DFT results

Within PET-OMAD-S (machine-learned potential), barium lanthanum aluminum germanide (BaLaAl₂Ge₂) (space group P3̄m1) is found to have an energy of formation of -0.6 eV per atom. HgCa₂NAs (space group P4/mmm) was studied in TM, where its energy of formation equals -0.6 eV per atom. Within r²SCAN+U, Co₂NiSiO₄ (space group Cm) is found to have an energy of formation of -1.5 eV per atom. manganese titanium fluoride (MnTiF₈) (space group C2/m) was studied in r²SCAN+rVV10, where its energy of formation equals -3.1 eV per atom. Al₅P₂Sb₃ (space group C2) was studied in DFT-LDA (remark: doubtful: it includes the strain energy of another functional's geometry), where its energy of formation equals -0.3 eV per atom. RuRh2Ge4 (space group C2/m) was studied in r2SCAN meta-GGA, where its energy of formation equals -0.3 eV per atom. Sr₂RhPdBi₂ intermetallic (space group Ibam) was studied in r²SCAN+rVV10, where its energy of formation equals -0.6 eV per atom. Within PET-OMat-S (machine-learned potential), yttrium manganese nickel germanide (YMnNiGe₂) (space group I4̄m2) is found to have an energy of formation of -0.6 eV per atom. vanadium tantalum tungsten carbide (V₃Ta₂WC₆) (space group P4mm) was studied in r²SCAN+SOC, where its energy of formation equals -0.5 eV per atom. Within DFT (PBEsol), RuIrNi₃Al₅ intermetallic (space group P4mm) is found to have an energy of formation of -0.7 eV per atom. Bi₂CuNaO₂S₂ (space group P4̄m2) was studied in r²SCAN+D3(BJ), where its energy of formation equals -0.9 eV per atom. Within r2SCAN meta-GGA, KMo6S8 (space group R-3) is found to have an energy of formation of -0.9 eV per atom. Ti2PdZn (space group I4/mmm) was studied in DFT (PBEsol), where its energy of formation equals -0.4 eV per atom. yttrium selenide (Y₃Se₄) (space group I4/mmm) was studied in r²SCAN+rVV10, where its energy of formation equals -2.1 eV per atom. Within r2SCAN meta-GGA, Co₅IrAl₆ intermetallic (space group Cmmm) is found to have an energy of formation of -0.6 eV per atom. Within r2SCAN meta-GGA, cobalt aluminum silicide (CoAl₆Si₂) (space group P6̄2m) is found to have an energy of formation of -0.1 eV per atom.